DFT results

Task: estimate the r²SCAN+rVV10 result for CaHAsO4·2H2O (space group Cc).
Answer: mean Bader basin volume (Ca) 11.7 Å³, mean Bader basin volume (H) 1.7 Å³, mean Bader basin volume (As) 7.7 Å³ and mean Bader basin volume (O) 16.4 Å³

Task: estimate the r²SCAN+rVV10 result for LiInSnCl₆ (space group #163).
Answer: mean Bader basin volume (Li) 3.6 Å³, mean Bader basin volume (In) 13.6 Å³, mean Bader basin volume (Sn) 22.3 Å³ and mean Bader basin volume (Cl) 30.5 Å³

Q: What does r²SCAN give for Sc₆Bi₂As (space group #189)?
A: The mean Bader basin volume (Sc) is 15.2 Å³, the mean Bader basin volume (Bi) is 40.8 Å³ and the mean Bader basin volume (As) is 33.5 Å³.

Task: estimate the r²SCAN result for Ti₃NbCo (space group #12).
Answer: mean Bader basin volume (Ti) 12.5 Å³, mean Bader basin volume (Nb) 22.9 Å³ and mean Bader basin volume (Co) 18.5 Å³

Q: What does r²SCAN+rVV10 give for Bi₂Sn₃Se₆ (space group #166)?
A: The mean Bader basin volume (Bi) is 24.7 Å³, the mean Bader basin volume (Sn) is 23.3 Å³ and the mean Bader basin volume (Se) is 31.2 Å³.

Task: estimate the r²SCAN+rVV10 result for C₁₂H₂₀Cl₂N₂OPt (space group #2).
Answer: mean Bader basin volume (N) 9.9 Å³, mean Bader basin volume (H) 6.1 Å³, mean Bader basin volume (Pt) 20.5 Å³, mean Bader basin volume (C) 9.3 Å³, mean Bader basin volume (O) 14.3 Å³ and mean Bader basin volume (Cl) 29.3 Å³

Q: What does r²SCAN give for AgF₂ (space group #64)?
A: The mean Bader basin volume (Ag) is 15.5 Å³ and the mean Bader basin volume (F) is 13.2 Å³.

Q: What does r²SCAN give for YHf₂Ir₂ (space group #139)?
A: The mean Bader basin volume (Y) is 17.0 Å³, the mean Bader basin volume (Hf) is 15.1 Å³ and the mean Bader basin volume (Ir) is 30.6 Å³.

Q: What does r²SCAN give for Li₃LaCe₂S₆ (space group #12)?
A: The mean Bader basin volume (Li) is 4.2 Å³, the mean Bader basin volume (La) is 20.8 Å³, the mean Bader basin volume (Ce) is 20.0 Å³ and the mean Bader basin volume (S) is 33.4 Å³.

Task: estimate the r²SCAN result for PdCu₆Zn (space group #187).
Answer: mean Bader basin volume (Pd) 15.6 Å³, mean Bader basin volume (Cu) 11.6 Å³ and mean Bader basin volume (Zn) 11.9 Å³

Q: What does r²SCAN+rVV10 give for C₈H₄O₄Zn (space group #14)?
A: The mean Bader basin volume (Zn) is 10.6 Å³, the mean Bader basin volume (H) is 6.8 Å³, the mean Bader basin volume (C) is 9.2 Å³ and the mean Bader basin volume (O) is 15.8 Å³.

Q: What does r²SCAN+rVV10 give for SrPuO₂(TeO₃)₂ (space group #12)?
A: The mean Bader basin volume (Sr) is 17.2 Å³, the mean Bader basin volume (Pu) is 14.2 Å³, the mean Bader basin volume (Te) is 18.6 Å³ and the mean Bader basin volume (O) is 15.3 Å³.

Q: What does r²SCAN give for RbNa₂BiF₆ (space group #146)?
A: The mean Bader basin volume (Rb) is 25.5 Å³, the mean Bader basin volume (Na) is 8.1 Å³, the mean Bader basin volume (Bi) is 20.3 Å³ and the mean Bader basin volume (F) is 16.9 Å³.

Task: estimate the r²SCAN+rVV10 result for Ac2SnO2 (space group I4/mmm).
Answer: mean Bader basin volume (Ac) 25.1 Å³, mean Bader basin volume (Sn) 50.6 Å³ and mean Bader basin volume (O) 14.4 Å³

Q: What does r²SCAN give for monoclinic TaNi₃?
A: The mean Bader basin volume (Ta) is 12.5 Å³ and the mean Bader basin volume (Ni) is 11.8 Å³.

Task: estimate the r²SCAN+U result for MnFe(BO3)2 (space group P-1).
Answer: mean Bader basin volume (Mn) 7.8 Å³, mean Bader basin volume (Fe) 7.6 Å³, mean Bader basin volume (B) 1.4 Å³ and mean Bader basin volume (O) 12.0 Å³

Q: What does r²SCAN give for Y₂CoIr₄P₃ (space group #115)?
A: The mean Bader basin volume (Y) is 13.9 Å³, the mean Bader basin volume (Co) is 11.2 Å³, the mean Bader basin volume (Ir) is 19.4 Å³ and the mean Bader basin volume (P) is 14.3 Å³.

Task: estimate the r²SCAN result for La23Mg4Rh7 (space group P63mc).
Answer: mean Bader basin volume (La) 30.7 Å³, mean Bader basin volume (Mg) 30.9 Å³ and mean Bader basin volume (Rh) 30.6 Å³

Task: estimate the r²SCAN result for La₂Y₂Ge₂N (space group #139).
Answer: mean Bader basin volume (La) 26.2 Å³, mean Bader basin volume (Y) 15.2 Å³, mean Bader basin volume (Ge) 38.2 Å³ and mean Bader basin volume (N) 15.2 Å³

Task: estimate the r²SCAN result for WMoCr (space group I4mm).
Answer: mean Bader basin volume (W) 16.7 Å³, mean Bader basin volume (Mo) 15.3 Å³ and mean Bader basin volume (Cr) 11.2 Å³

Task: estimate the r²SCAN+rVV10 result for CdPdCl₄ (space group #14).
Answer: mean Bader basin volume (Cd) 16.4 Å³, mean Bader basin volume (Pd) 16.9 Å³ and mean Bader basin volume (Cl) 26.6 Å³

Task: estimate the r²SCAN result for Sr₂MgGa₄Sn₃ (space group #115).
Answer: mean Bader basin volume (Sr) 21.8 Å³, mean Bader basin volume (Mg) 9.3 Å³, mean Bader basin volume (Ga) 27.3 Å³ and mean Bader basin volume (Sn) 31.6 Å³

Task: estimate the r²SCAN result for Ba₄GaSn₃ (space group #25).
Answer: mean Bader basin volume (Ba) 33.2 Å³, mean Bader basin volume (Ga) 40.0 Å³ and mean Bader basin volume (Sn) 46.5 Å³

Q: What does r²SCAN give for Ni6AlSi (space group P4/mmm)?
A: The mean Bader basin volume (Ni) is 11.6 Å³, the mean Bader basin volume (Al) is 5.0 Å³ and the mean Bader basin volume (Si) is 10.7 Å³.